DFT results

According to r²SCAN, BaAg2TiS4 (space group No. 121) has a formation energy of -1.26 eV/atom.